Calculated properties

ScUO3 in No. 62 by r2SCAN+U → cell volume 262.8 Å³, number of atoms in the cell 20, volume per atom 13.14 Å³
Ga5NP4 in No. 44 by GFN1-xTB (tight binding) → volume of the conventional unit cell (20 atoms) 409.7 Å³, volume per atom 20.49 Å³
CeTa3O9 in No. 46 by r²SCAN → volume of the conventional unit cell (52 atoms) 727.5 Å³
SnSi3C2Ge2 in No. 6 by GGA-PBE → conventional cell volume 268.6 Å³, number of atoms in the cell 16
Cs2SeN2 in No. 166 by DFT-LDA → conventional cell volume (hexagonal axes) 411.0 Å³, number of atoms in the cell 15
Ga4Ge2SeS in No. 82 by r²SCAN → volume of the conventional unit cell 367.9 Å³, number of formula units Z 2
Ba2ScSb2 in No. 72 by r2SCAN+rVV10 → cell volume (Z = 4) 762.8 Å³
WMoO3 in No. 161 by r2SCAN+U → conventional cell volume (hexagonal axes, Z = 6) 359.7 Å³
MgCo6P4 in No. 187 by r²SCAN → unit cell volume (Z = 1) 122.8 Å³
Zr3SiO in Cmcm by r²SCAN → unit cell volume 329.9 Å³, number of atoms in the cell 20
Hf5Zn in No. 65 by r²SCAN → unit-cell volume 249.0 Å³, number of atoms in the cell 12
Li4CoFe3O8 in No. 51 by r2SCAN+U → unit cell volume (32 atoms) 290.2 Å³
stannite Cu2ZnGeSe4 in No. 121 by GGA-PBEsol → cell volume (Z = 2) 342.4 Å³
NbC in No. 187 by PET-OMAD-S (machine-learned potential) → unit cell volume 22.65 Å³, number of formula units Z 1, volume per atom 11.33 Å³
B5N4Sb in I-4m2 by GFN1-xTB (tight binding) → conventional cell volume 161.3 Å³, number of atoms in the cell 20
wulfenite (PbMoO4) in I41/a by vdW-DF3-opt2 → unit cell volume (24 atoms) 359.5 Å³, volume per atom 14.98 Å³
Nb2PtAl3 in No. 194 by r²SCAN → volume of the unit cell 186.7 Å³, number of atoms in the cell 12
LiAg2Ga3O6 in No. 12 by PBEsol+D3(BJ) → conventional cell volume 274.0 Å³, number of atoms in the cell 24
WOCl4 in I4 by vdW-DF-cx → unit cell volume (Z = 2) 289.0 Å³, volume per atom 24.08 Å³
Ce2PAs in R-3m by MACE-MPA-0 (machine-learned potential) → unit cell volume (hexagonal axes) 304.4 Å³, number of formula units Z 3
SnGe2Si2 in Imm2 by GGA-PBEsol → volume of the unit cell 474.7 Å³, number of formula units Z 4
CsBC2O6 in No. 9 by GGA-PBE → cell volume 574.0 Å³, number of formula units Z 4
cubic perovskite BaNbO3 by r²SCAN → volume of the conventional unit cell (Z = 1) 68.90 Å³
MnGaAl3 in No. 74 by PET-OMat-S (machine-learned potential) → volume of the conventional unit cell (Z = 4) 312.7 Å³